Calculations on Ca3SeC3 (#187) with B3LYP yield a volume of the conventional unit cell (Z = 1) of 136.5 Å³.